Calculated properties

AlCa3N3 [C2/m, no. 12] by GGA-PBE → density 3.04 g/cm³, energy above competing phases 35 meV/atom, cohesive energy 4.53 eV/atom; vs experimental value: AlCa3N3 (monoclinic, P21/c): density = 2.993 g/cm³ (single crystal, calculated from X-ray cell)
Mo5GeB2 [I4/mcm, no. 140] by r²SCAN → density 9.27 g/cm³, energy above competing phases 27 meV/atom, cohesive energy 5.87 eV/atom, states at Fermi level 0.60 per eV per atom
lithium aluminum nitride [I-42d, no. 122] by r²SCAN → density 2.39 g/cm³, energy above competing phases 48 meV/atom, cohesive energy 3.93 eV/atom; vs experimental value: Li3AlN2 (cubic, Ia-3): density = 2.33 g/cm³ (experimental)
scheelite ytterbium orthovanadate by r²SCAN → density 7.00 g/cm³, energy above competing phases -172 meV/atom, cohesive energy 6.07 eV/atom